Simulation summary

Q: What does DFT-LDA give for IrTa2Ti in P4_2/mmc?
A: The conventional cell volume is 127.8 Å³ and the number of atoms in the cell is 8.

Q: What does DFT-LDA give for LaRhAl4Si2 in P4/mmm?
A: The conventional cell volume (Z = 1) is 140.2 Å³.

Task: estimate the MACE-MPA-0+D3(BJ) (machine-learned potential) result for monoclinic gallium oxide.
Answer: conventional cell volume (Z = 4) 214.4 Å³

Task: estimate the rVV10 result for W3MoO8 in P-6m2.
Answer: conventional cell volume 140.6 Å³ and number of formula units Z 1